First-principles data

Ag₃CuSb₃Se₈ in R3̄m, rhombohedral was studied in r2SCAN, where its number of electrons in occupied 4d states per Ag atom equals 9.8, its centre of gravity of the occupied Ag 4d states with respect to the Fermi energy equals -4.12 eV, its number of electrons in occupied 3d states per Cu atom equals 9.5, its centre of gravity of the occupied Cu 3d states with respect to the Fermi energy equals -2.78 eV, its number of electrons in occupied 5s states per Sb atom equals 1.9 and its centre of gravity of the occupied Sb 5s states with respect to the Fermi energy equals -8.96 eV.
Within r2SCAN, YbAc₂Mg in Fm3̄m, cubic is found to have a number of electrons in occupied 5f states per Ac atom of 0.2 and a centre of gravity of the occupied Ac 5f states with respect to the Fermi energy of -0.85 eV.
Within r2SCAN, Ba4Ag in I4/m is found to have a number of electrons in occupied 5p states per Ba atom of 6.0, a centre of gravity of the occupied Ba 5p states with respect to the Fermi energy of -14.63 eV, a number of electrons in occupied 4d states per Ag atom of 9.9 and a centre of gravity of the occupied Ag 4d states with respect to the Fermi energy of -4.69 eV.
Within r²SCAN+rVV10, Sn₃GeS₄ in Pm, monoclinic is found to have a number of electrons in occupied 3p states per S atom of 4.6 and an occupied S 3p band centre relative to the VBM of -3.42 eV.
ScPtSi in P6̄2m, hexagonal was studied in r2SCAN, where its number of electrons in occupied 3d states per Sc atom equals 1.9, its centre of gravity of the occupied Sc 3d states with respect to the Fermi energy equals -2.43 eV, its number of electrons in occupied 5d states per Pt atom equals 8.9, its centre of gravity of the occupied Pt 5d states with respect to the Fermi energy equals -4.32 eV, its number of electrons in occupied 3p states per Si atom equals 3.1 and its centre of gravity of the occupied Si 3p states with respect to the Fermi energy equals -3.71 eV.
Within r2SCAN, RbK₂Gd(AsO₄)₂ in P3̄m1, trigonal is found to have a number of electrons in occupied 2p states per O atom of 5.0 and an occupied O 2p band centre relative to the VBM of -1.96 eV.
Within r2SCAN, Ta2Ga3Al3 in P-4m2 is found to have a number of electrons in occupied 3p states per Al atom of 2.1 and a centre of gravity of the occupied Al 3p states with respect to the Fermi energy of -4.48 eV.
Fe₆GaB₂ in Immm, orthorhombic was studied in r2SCAN, where its number of electrons in occupied 3d states per Fe atom equals 6.7, its centre of gravity of the occupied Fe 3d states with respect to the Fermi energy equals -2.89 eV, its number of electrons in occupied 4s states per Ga atom equals 1.3, its centre of gravity of the occupied Ga 4s states with respect to the Fermi energy equals -7.98 eV, its number of electrons in occupied 4p states per Ga atom equals 2.7 and its centre of gravity of the occupied Ga 4p states with respect to the Fermi energy equals -4.20 eV.
PbCu6O2(SeO3)2Cl5 in C2/m was studied in r²SCAN+U+rVV10, where its number of electrons in occupied 4p states per Se atom equals 2.1, its occupied Se 4p band centre relative to the VBM equals -5.77 eV, its number of electrons in occupied 3p states per Cl atom equals 5.6, its occupied Cl 3p band centre relative to the VBM equals -2.36 eV, its number of electrons in occupied 2p states per O atom equals 4.9 and its occupied O 2p band centre relative to the VBM equals -3.79 eV.
Within r²SCAN+rVV10, Sr2ZnSbAs in P21/m is found to have a number of electrons in occupied 4s states per As atom of 1.8, an occupied As 4s band centre relative to the VBM of -10.21 eV, a number of electrons in occupied 4p states per As atom of 4.9 and an occupied As 4p band centre relative to the VBM of -1.77 eV.
Li₃AsSe₄ in Pmn2₁, orthorhombic was studied in r2SCAN, where its number of electrons in occupied 4s states per As atom equals 1.5, its occupied As 4s band centre relative to the VBM equals -12.06 eV, its number of electrons in occupied 4p states per As atom equals 2.8, its number of electrons in occupied 4p states per Se atom equals 4.8 and its occupied Se 4p band centre relative to the VBM equals -1.48 eV.
Ca₂Pt₄GaGe₃ in P4̄m2, tetragonal was studied in r2SCAN, where its number of electrons in occupied 4s states per Ge atom equals 1.5, its centre of gravity of the occupied Ge 4s states with respect to the Fermi energy equals -9.30 eV, its number of electrons in occupied 4p states per Ge atom equals 3.0 and its centre of gravity of the occupied Ge 4p states with respect to the Fermi energy equals -3.96 eV.
Sr₃B₂Se₆ in C2/c, monoclinic was studied in r²SCAN+rVV10, where its number of electrons in occupied 2p states per B atom equals 2.3, its number of electrons in occupied 4p states per Se atom equals 4.8 and its occupied Se 4p band centre relative to the VBM equals -2.28 eV.
Within r2SCAN, U₃Ni₃Sn₄ in I4̄3d, cubic is found to have a number of electrons in occupied 5s states per Sn atom of 1.3, a centre of gravity of the occupied Sn 5s states with respect to the Fermi energy of -7.46 eV, a number of electrons in occupied 5p states per Sn atom of 2.6 and a centre of gravity of the occupied Sn 5p states with respect to the Fermi energy of -2.49 eV.
Within r²SCAN+rVV10, C₁₉H₁₆ClNO in P1̄, triclinic is found to have a number of electrons in occupied 2p states per C atom of 2.8, an occupied C 2p band centre relative to the VBM of -5.18 eV, a number of electrons in occupied 1s states per H atom of 0.7, an occupied H 1s band centre relative to the VBM of -5.98 eV, a number of electrons in occupied 2p states per O atom of 4.3 and an occupied O 2p band centre relative to the VBM of -5.20 eV.
RbMnNpBr₆ in P3̄1c, trigonal was studied in r²SCAN+U, where its number of electrons in occupied 4p states per Rb atom equals 6.0, its occupied Rb 4p band centre relative to the VBM equals -10.32 eV, its number of electrons in occupied 3d states per Mn atom equals 5.2, its occupied Mn 3d band centre relative to the VBM equals -3.82 eV, its number of electrons in occupied 6d states per Np atom equals 1.7 and its number of electrons in occupied 5f states per Np atom equals 4.2.